Computed values

MoPd3 (Pmmn) | PBEsol | unit cell volume 116.2 Å³ | number of formula units Z 2
RbLiBr2 (Cmcm) | r²SCAN | unit-cell volume 506.4 Å³ | number of formula units Z 4 | volume per atom 31.65 Å³
MgZn3O4 (P-43m) | GAM | volume of the conventional unit cell 101.2 Å³ | number of formula units Z 1 | volume per atom 12.66 Å³
ferroelectric LiNbO3 (R3c) | PET-OMat-S (machine-learned potential) | unit cell volume (hexagonal axes, 30 atoms) 331.8 Å³
In2GaSb3 (P3m1) | PET-OMat-S (machine-learned potential) | conventional cell volume 206.5 Å³ | number of formula units Z 1
Sc2Ge2S5 (P-3m1) | rev-vdW-DF2 | unit cell volume (Z = 1) 186.0 Å³ | volume per atom 20.67 Å³
MnRhBi3 (Cmmm) | r2SCAN+rVV10 | unit-cell volume 500.6 Å³ | number of atoms in the cell 20
CuPdZnGa (F-43m) | r2SCAN+rVV10 | unit cell volume (16 atoms) 214.2 Å³ | volume per atom 13.39 Å³